We ran DFT (r2SCAN) on BeB2ON2 (space group Cmc21) and found that its unit cell volume (Z = 4) is 150.5 Å³.
We ran PBE+D3 on BaTiSi3O9 (space group P-6c2) and found that its volume of the unit cell (28 atoms) is 378.3 Å³.
When Ca2Ga6SiGe (space group Amm2, #38) is calculated with DFT (PBEsol), the unit-cell volume (20 atoms) is 404.2 Å³.
We ran DFT (PBEsol) on Nb3In (space group Cmmm, #65) and found that its cell volume is 147.1 Å³ and its number of atoms in the cell is 8.
We ran DFT (r2SCAN) on SrSnWO6 (space group P312) and found that its unit cell volume is 130.5 Å³ and its number of formula units Z is 1.
When LaAu2Ga2 (space group I4/mmm, #139) is calculated with DFT (PBEsol), the unit-cell volume (10 atoms) is 203.4 Å³.
We ran PET-OMat-S (machine-learned potential) on Ag3Cu3Sn2 (space group Pmm2, #25) and found that its volume of the conventional unit cell (8 atoms) is 136.8 Å³ and its volume per atom is 17.10 Å³.
We ran DFT (LDA) on Ag5CuIn2 (space group Pmm2, #25) and found that its unit-cell volume (Z = 1) is 132.6 Å³ and its volume per atom is 16.58 Å³.